DFT results

Within DFT-PBEsol, HfRuRhIn [No. 129] is found to have a unit-cell volume (8 atoms) of 129.7 Å³.

NaTlS2 [No. 187] was studied in DFT-PBEsol, where its volume of the conventional unit cell (4 atoms) equals 101.2 Å³.

ZnTiSb2O6 [Pc] was studied in r2SCAN+rVV10, where its unit cell volume (Z = 2) equals 267.0 Å³ and its volume per atom equals 13.35 Å³.

Within r2SCAN+rVV10, ordered In0.5Ga0.5Te [No. 160] is found to have a cell volume (hexagonal axes, 12 atoms) of 397.9 Å³.

Within HSE06+D3, L12 Fe3Pt [Pm-3m] is found to have a unit cell volume (Z = 1) of 52.08 Å³ and a volume per atom of 13.02 Å³.

LiV4O10 [P21] was studied in r2SCAN+U, where its cell volume V (30 atoms) equals 375.9 Å³ and its volume per atom equals 12.53 Å³.

TiNbInC [No. 186] was studied in SevenNet-0 (machine-learned potential), where its conventional cell volume equals 125.1 Å³, its number of formula units Z equals 2 and its volume per atom equals 15.64 Å³.

Na7CuF9 [R3m] was studied in DFT (r2SCAN), where its unit cell volume (hexagonal axes, 51 atoms) equals 633.9 Å³.

LaP6N12H4 [Aem2] was studied in DFT (r2SCAN), where its volume of the unit cell equals 989.0 Å³, its number of atoms in the cell equals 92 and its volume per atom equals 10.75 Å³.

Within DFT (r2SCAN), cubic boron arsenide is found to have a conventional cell volume (Z = 4) of 109.7 Å³ and a volume per atom of 13.71 Å³.

Within DFT-PBEsol, Mg2In6Ga [No. 71] is found to have a unit cell volume of 420.9 Å³ and a number of atoms in the cell of 18.

C4H20B4Cl2N2O6 [No. 2] was studied in rVV10, where its unit cell volume equals 355.4 Å³ and its number of formula units Z equals 1.

Within DFT (LDA), Hf3Cu4Ga2 [No. 189] is found to have a unit cell volume of 133.2 Å³, a number of formula units Z of 1 and a volume per atom of 14.80 Å³.

Ru4AgGa5 [No. 123] was studied in DFT-PBEsol, where its volume of the unit cell (Z = 1) equals 138.9 Å³ and its volume per atom equals 13.89 Å³.

Within DFT (LDA), Sc2PSe [No. 12] is found to have a unit cell volume of 146.2 Å³ and a number of atoms in the cell of 8.

Within BEEF-vdW, rock salt europium(II) telluride [No. 225] is found to have a cell volume V (Z = 4) of 295.2 Å³.

Within HSE06+D3(BJ), C2H8ClNOPb [P-1] is found to have a unit-cell volume of 360.4 Å³, a number of atoms in the cell of 28 and a volume per atom of 12.87 Å³.

Within MS1, CsKRbIrH6 [No. 216] is found to have a volume of the unit cell of 683.9 Å³ and a number of formula units Z of 4.

InSb (indium(III) antimonide) [No. 187] was studied in DFT-PBE, where its conventional cell volume equals 55.41 Å³, its number of formula units Z equals 1 and its volume per atom equals 27.70 Å³.

C16H10ZnN4S4 [No. 5] was studied in r2SCAN+D3(BJ), where its volume of the unit cell equals 837.1 Å³ and its number of formula units Z equals 2.

Mn5SiO12 [No. 12] was studied in r2SCAN+U, where its volume of the unit cell (36 atoms) equals 323.6 Å³ and its volume per atom equals 8.990 Å³.

Sc2AlN3 [No. 12] was studied in PET-OMAD-S (machine-learned potential), where its unit cell volume equals 246.3 Å³ and its number of formula units Z equals 4.

Within DFT (r2SCAN), Zr2Co3Al [No. 194] is found to have a cell volume (Z = 2) of 174.1 Å³.

Within r2SCAN+D3(BJ), BF2 [No. 14] is found to have a conventional cell volume (Z = 4) of 148.4 Å³ and a volume per atom of 12.37 Å³.

B2Al4N3As3 [No. 156] was studied in PET-OMat-S (machine-learned potential), where its cell volume V (Z = 1) equals 169.6 Å³.

Within r2SCAN+rVV10, zinc blende magnesium telluride is found to have a unit-cell volume (8 atoms) of 267.3 Å³.

Within PET-OMat-S (machine-learned potential), NiAuCo3In [P-6m2] is found to have a unit cell volume of 83.24 Å³ and a number of formula units Z of 1.

Within DFT-PBEsol, MoZrTi2Si4 [No. 47] is found to have a unit cell volume (8 atoms) of 120.0 Å³.

Cd6SSe4Te [No. 156] was studied in PET-OMat-S (machine-learned potential), where its unit-cell volume (Z = 1) equals 363.1 Å³.

Al3In2P3Sb2 [No. 8] was studied in DFT-PBEsol, where its conventional cell volume equals 513.6 Å³ and its number of formula units Z equals 2.

WP2 [C2/m] was studied in CHGNet 0.3.0 (machine-learned potential), where its volume of the unit cell equals 179.0 Å³ and its number of formula units Z equals 4.

CdAl2O4 (cadmium aluminate) [No. 111] was studied in TM, where its volume of the conventional unit cell equals 91.86 Å³, its number of formula units Z equals 1 and its volume per atom equals 13.12 Å³.